Simulation summary

r2SCAN gives Sc2RuZn4 (space group P4/nmm) an interband imaginary permittivity ε″ at 0.5 eV of 12, an interband imaginary permittivity ε″ at 0.75 eV of 25, an interband imaginary permittivity ε″ at 1 eV of 31, an interband imaginary permittivity ε″ at 1.25 eV of 41, an interband imaginary permittivity ε″ at 1.5 eV of 35 and an interband imaginary permittivity ε″ at 2 eV of 23.
r²SCAN+rVV10 gives monoclinic Hg<sub>4</sub>BiS<sub>2</sub>Cl<sub>5</sub> (space group P2<sub>1</sub>) a V<sub>zz</sub>(Bi) of 18.2 ×10²¹ V/m², an EFG asymmetry (Bi) of 0.09, a magnitude of e²qQ/h at the Bi site of 186 MHz and a highest Bi NQR frequency of 31.0 MHz.
r²SCAN+U+rVV10 predicts that Mn3PdO8 (space group R-3m) (at 300 K) has a phonon thermal conductivity in the a direction inside one 100 nm grain of 54 W/m·K, a κ<sub>L</sub> ∥ b (within one 100 nm grain) of 54 W/m·K and a c-axis lattice thermal conductivity of a single 100 nm grain of 2.5 W/m·K.
WC gives La4SeS4 (space group C2/m) a density of states within about 0.2 eV of the Fermi energy of 0.500 states/eV per atom.
r²SCAN+rVV10 gives trigonal Zr<sub>2</sub>HfSe<sub>6</sub> (space group P-3m1) (at 600 K) a phonon thermal conductivity along the a axis of 4.8 W/m·K, a lattice thermal conductivity κ<sub>l</sub> in the b direction of 4.8 W/m·K and a lattice thermal conductivity along the c axis of 0.60 W/m·K.
r²SCAN+rVV10 predicts that amorphous Al57Zn19Na14Si10 oxide (remark: a learned potential made the glass) has a harmonic heat capacity at 100 K of 0.270 J/(g K), a harmonic heat capacity at 150 K of 0.419 J/(g K), a harmonic heat capacity at 200 K of 0.541 J/(g K), a harmonic heat capacity at 250 K of 0.640 J/(g K), a harmonic heat capacity at room temperature of 0.717 J/(g K) and a harmonic heat capacity at 400 K of 0.825 J/(g K).
r2SCAN gives Fe4Co (space group Fmmm) (remark: metallic, and in good metals electrons carry most of the heat) a longitudinal acoustic velocity of 6.13 km/s, a shear sound velocity of 3.29 km/s, an average acoustic velocity of 3.67 km/s, a T<sub>D</sub> of 484 K and a κ<sub>min</sub> of 1.4 W/m·K.
r²SCAN+rVV10 shifted to the HSE06 gap predicts that tetragonal PuCs<sub>2</sub>I<sub>2</sub>Br<sub>4</sub> (space group I4/mmm) has a real part of the refractive index at 589 nm with the electric field perpendicular to c of 2.08 and an index of refraction for c-polarized light (589 nm) of 2.24.
r²SCAN+rVV10 predicts that orthorhombic RuTa (space group Cmmm) (remark: doubtful: it includes the strain energy of another functional's geometry) has an enthalpy of formation of -0.36 eV atom⁻¹.
r2SCAN predicts that Sc2O3 (space group P-421c) has a calculated E<sub>g</sub> of 4.71 eV. When Sc2O3 (cubic, Ia-3) is measured, the band gap is 6.0 eV.
r²SCAN+SOC predicts that mobile holes (h⁺) in monoclinic HgAg<sub>2</sub>GeTeS<sub>3</sub> (space group Cm) (remark: The undoped crystal's own electrons and holes change the coefficient by 10 μV/K or more up to 10¹⁸ per cm³ at 300 K, up to 10¹⁹ at 600 K and up to 10²⁰ at 900 K, and the second set's often at heavier doping and lower temperature too. Those values, of which some even have their sign reversed, hang on the gap, and on giving electrons and holes the same relaxation time. r2SCAN usually makes a gap too narrow. HSE06 gives these bands a gap of 0.80 eV) has a thermopower at room temperature for a doping level of 1e+18 cm⁻³ of 562 μV K⁻¹, a thermopower at room temperature for a doping level of 1e+19 cm⁻³ of 383 μV K⁻¹, a thermopower at room temperature for a doping level of 1e+20 cm⁻³ of 199 μV K⁻¹ and a thermopower at room temperature for a doping level of 1e+21 cm⁻³ of 55 μV K⁻¹.
PBEsol+SOC gives tetragonal WGe<sub>2</sub> (space group I4/mmm) a superconducting energy gap of 0.045 meV, a London penetration depth λ<sub>L</sub> of 69 nm, a SC coherence length (ξ) of 1400 nm, a renormalized Sommerfeld coefficient γ<sub>0</sub>(1 + λ<sub>ep</sub>) of 3.6 mJ/(K² mol of formula units), a total density of states at E<sub>F</sub> (spin up + spin down) of 0.36 per eV per atom and a plasma energy ħω_p of 3.4 eV.
r2SCAN predicts that tetragonal PtCrZr<sub>2</sub> (space group P4/mmm) has a density of states at the Fermi level of 0.72 per eV per atom.
r2SCAN predicts that a self-trapped electron in In2O(PO4) (space group P-1) (remark: no self-trapped carrier was found) has a self-trapping energy E<sub>ST</sub> of 0.00 eV.
r2SCAN predicts that Y3IrB7 (space group Cmcm) has a ρ × λ (worst axis) of 38.7 ×10⁻¹⁶ Ω m².
r2SCAN predicts that orthorhombic FeNb<sub>2</sub>Si<sub>2</sub> (space group Immm) has a volume of 14.3 Å3/atom.
r²SCAN+rVV10 predicts that triclinic C<sub>20</sub>H<sub>24</sub>N<sub>6</sub>NiO<sub>4</sub> (space group P-1) has a V<sub>zz</sub>(Ni) of -10.3 ×10²¹ V/m², an EFG asymmetry (Ni) of 0.71, a magnitude of e²qQ/h at the Ni site of 40.5 MHz and a highest Ni NQR frequency of 21.9 MHz.
r2SCAN predicts that monoclinic Pd<sub>4</sub>Sr<sub>4</sub>O<sub>11</sub> (space group Pm) has an elastic constant C<sub>11</sub> of 214 GPa, an elastic constant C<sub>12</sub> of 91.3 GPa, an elastic constant C<sub>13</sub> of 126 GPa, an elastic constant C<sub>22</sub> of 192 GPa, an elastic constant C<sub>23</sub> of 83.1 GPa and an elastic constant C<sub>33</sub> of 216 GPa.
r²SCAN+rVV10 predicts that amorphous 95HfO<sub>2</sub>-5ZrO<sub>2</sub> (mol%) (remark: a learned potential made the glass) has a Cahill-Watson-Pohl minimum thermal conductivity at room temperature of 0.91 W/m·K, a high-temperature limit of the Cahill-Pohl minimum thermal conductivity of 1.0 W/m·K, a compressional wave velocity of 4.72 km/s and a transverse sound speed c<sub>T</sub> of 2.43 km/s.
r²SCAN+rVV10 predicts that tetragonal Al<sub>2</sub>SbTe<sub>4</sub> (space group P4/nnc) (at 600 K) has a cutoff frequency for 50% of the phonon heat transport of 23 cm-1 and a cutoff frequency for 90% of the phonon heat transport of 96 cm-1.
r2SCAN predicts that tetragonal Ga<sub>2</sub>Mg<sub>6</sub>La (space group P4/mmm) has a bulk modulus B of 49 GPa.
r2SCAN predicts that LaMn6Ge6 (space group Amm2) has a d<sub>NN</sub>(Ge–Ge) of 2.44 Å, a minimum Mn–Ge interatomic distance of 2.56 Å and a minimum La–Ge interatomic distance of 2.88 Å.
r²SCAN+rVV10 gives the RhSi(110)–W(110) interface a separation work of 4.07 J m-2, an adhesion energy W<sub>ad</sub> (capped at twice the metal's surface energy) of 4.07 J m-2, an angle of contact of 88 deg and an interface spacing of 1.91 Å.
HSE06 gives rhombohedral Ag<sub>4</sub>Nb (space group R-3m) a density of states within about 0.2 eV of the Fermi energy of 0.393 states/eV per atom.